Simulation summary

ferrielectric copper indium thiophosphate was studied in perturbation theory (r2SCAN), where its electronic permittivity, as AMSET was given it equals 6.4.
LaCo<sub>2</sub>Cu (space group R3m, No. 160) was studied in DFT (r2SCAN), where its calculated band gap equals 0.00 eV.
Neutral antisite P on the Al sublattice (P<sub>Al</sub>) (site 2 of 7) in Al<sub>7</sub>P<sub>5</sub>As<sub>2</sub> (space group Cm, No. 8) (42-atom simulation cell) was studied in DFT (PBEsol) (remark: doubtful: the moment doesn't fit the electron count, so bands are partly filled on this k-mesh), where its net spin moment of the cell equals 0.725 μB and its largest spin moment on one atom equals 0.061 μB.
Within DFT (r2SCAN), IrRhLaGe2 (space group I-4m2, tetragonal) is found to have a states at the Fermi level of 0.36 per eV per atom.
Hf<sub>4</sub>SnAsN<sub>2</sub> (space group P-6m2, No. 187) was studied in DFT (r2SCAN), where its resistivity times mean free path along worst axis equals 43.3 ×10⁻¹⁶ Ω m².
Within r2SCAN+U, a statistically disordered mixed crystal of Sr<sub>2</sub>V<sub>0.25</sub>Ti<sub>0.75</sub>O<sub>4</sub> (space group I4/mmm, No. 139) is found to have a formation energy of -3.28 eV/atom.
Ti<sub>15</sub>CrC<sub>16</sub> (space group Im-3m, No. 229) (double counting: fixed, bands: pbesol, kelvin: 600) was studied in PBEsol+DMFT at 600 K with a fixed double counting, where its magnetic ions' share of the states at the poorer edge of the gap by DMFT, taken as 0 if there is no gap or a wide band sets it equals 0.00 %.
Ni<sub>3</sub>Cu<sub>2</sub>(10-11) (space group R-3m, No. 166) (thickness t = 4.3 Å) was studied in DFT (PBEsol), where its net magnetic moment equals 0.40 μB/atom.
Within DFT (PBEsol), Y<sub>3</sub>TaN<sub>4</sub> (space group Cmmm, No. 65) is found to have a formation energy of -1.70 eV/atom.
Nb<sub>3</sub>B<sub>2</sub> (space group P4/mbm, No. 127) (temperature: 300 K) was studied in DFT (r2SCAN) (remark: metallic, and in good metals electrons carry most of the heat; the lattice part leaves out scattering by electrons, so may be too high), where its electronic thermal conductivity by Wiedemann Franz at 300 K equals 83 W/(m K), its lattice thermal conductivity (a) equals 140 W/(m K), its lattice thermal conductivity (b) equals 140 W/(m K) and its lattice thermal conductivity (c) equals 160 W/(m K). Experimentally, it has a thermal conductivity of 12 W/(m K) (300 K).
Ni2O(SO4) (space group C2/m) was studied in r2SCAN+U, where its elastic constant (C46) equals 16.4 GPa.
Within DFT (r2SCAN), Mg<sub>8</sub>Ni<sub>2</sub>Pt (space group C2/m, No. 12) is found to have a mean Bader basin volume (Mg) of 7.3 Å³, a mean Bader basin volume (Ni) of 43.4 Å³ and a mean Bader basin volume (Pt) of 49.9 Å³.
HfPt<sub>6</sub>Cu (space group P4/mmm, No. 123) was studied in DFT (r2SCAN), where its absorption of a small sphere in water (400 to 700 nm) equals 10 μm²/μm³ and its absorption of a small sphere in water (700 to 1350 nm) equals 4.8 μm²/μm³.
Within DFT (r2SCAN), LaIrSn<sub>2</sub> (space group Cmcm, No. 63) is found to have a resistivity times mean free path along worst axis of 28.8 ×10⁻¹⁶ Ω m².
Within r2SCAN+rVV10, K8I4BrCl3 (space group R-3m) is found to have a calculated band gap of 4.36 eV.
Within DFT (PBEsol), BaCoRh<sub>4</sub>P<sub>2</sub> (space group Immm, No. 71) (remark: without LO-TO splitting) is found to have a highest zone-center phonon frequency of 432 cm-1.